orthorhombic Ni3Ag3Ga2 (space group Pmmm)
functional: GGA-PBE
unit-cell volume: 114.5 Å³
number of atoms in the cell: 8